Simulation summary

Q: What does DFT-r2SCAN give for monoclinic Pt8CoV2 (C2/m, No. 12)?
A: The local magnetic moment on V is -1.14 μB and the local magnetic moment on Co is 2.22 μB.

Q: What does r²SCAN+U give for rhombohedral CuCo2Fe3P6O24 (R3, No. 146)?
A: The local magnetic moment on Cu is -1.06 μB.

Q: What does r²SCAN+U+rVV10 give for monoclinic InCuCsCl6 (C2, No. 5)?
A: The local magnetic moment on Cu is 0.61 μB.

Task: estimate the DFT-r2SCAN result for tetragonal Sn3Pd12Fe (P4/mmm, No. 123).
Answer: local magnetic moment on Fe 3.64 μB

Q: What does r²SCAN+U give for triclinic Fe2Ti3WP6O24 (P1, No. 1)?
A: The local magnetic moment on W is -1.43 μB.

Task: estimate the r²SCAN+U result for orthorhombic CoNa5F8 (Cmmm, No. 65).
Answer: local magnetic moment on Co 3.14 μB

Task: estimate the DFT-r2SCAN result for Na3RhTi2S6 (C2/m).
Answer: local magnetic moment on Rh 0.13 μB and local magnetic moment on Ti 0.72 μB

Q: What does DFT-r2SCAN give for tetragonal Ga3Ni12Cr (P4/mmm, No. 123)?
A: The local magnetic moment on Cr is -2.28 μB.

Q: What does DFT-r2SCAN give for CaRuO3 (I4/mcm)?
A: The local magnetic moment on Ru is 1.12 μB.

Q: What does DFT-r2SCAN give for trigonal ZnPt2Ba6 (P-31m, No. 162)?
A: The local magnetic moment on Zn is 0.08 μB.

Task: estimate the r²SCAN+rVV10 result for rhombohedral PaCe3Cs3Se8 (R-3m, No. 166).
Answer: local magnetic moment on Ce 1.01 μB and local magnetic moment on Pa -0.97 μB

Q: What does DFT-r2SCAN give for tetragonal CuNi12Ge3 (P4/mmm, No. 123)?
A: The local magnetic moment on Cu is 0.04 μB.

Q: What does r²SCAN+rVV10 give for BaPu2Cl8 (P-1)?
A: The local magnetic moment on Pu is 4.74 μB.

Task: estimate the DFT-r2SCAN result for CuRhF6 (R-3).
Answer: local magnetic moment on Cu 0.99 μB, local magnetic moment on Rh 0.35 μB and local magnetic moment on F 0.10 μB

Q: What does DFT-r2SCAN give for tetragonal NiFe2B (I-4, No. 82)?
A: The local magnetic moment on Ni is 0.63 μB and the local magnetic moment on B is -0.16 μB.

Q: What does r²SCAN+U give for monoclinic MoNpSr2O6 (P21/c, No. 14)?
A: The local magnetic moment on Np is 1.99 μB and the local magnetic moment on Mo is 1.67 μB.

Q: What does r²SCAN+rVV10 give for tetragonal CoSrP (P4/nmm, No. 129)?
A: The local magnetic moment on Co is 0.60 μB.

Q: What does r²SCAN+U+rVV10 give for monoclinic VPbRbBr6 (C2, No. 5)?
A: The local magnetic moment on V is 1.86 μB.

Q: What does DFT-r2SCAN give for monoclinic Pd3Ni2Fe2 (C2/m, No. 12)?
A: The local magnetic moment on Fe is 3.32 μB and the local magnetic moment on Ni is 0.85 μB.

Q: What does DFT-r2SCAN give for orthorhombic CsEuB3H12 (P21212, No. 18)?
A: The local magnetic moment on Eu is 6.75 μB.

Task: estimate the DFT-r2SCAN result for orthorhombic ZnNi6Fe5 (Immm, No. 71).
Answer: local magnetic moment on Zn -0.05 μB

Q: What does DFT-r2SCAN give for orthorhombic IrCo (Pnma, No. 62)?
A: The local magnetic moment on Co is 1.92 μB and the local magnetic moment on Ir is 0.31 μB.

Task: estimate the DFT-r2SCAN result for cubic GaCuIrFe (F-43m, No. 216).
Answer: local magnetic moment on Fe 3.07 μB and local magnetic moment on Ir 0.27 μB

Q: What does r²SCAN+rVV10 give for trigonal PuCs2Cl6 (P-3m1, No. 164)?
A: The local magnetic moment on Pu is 3.85 μB.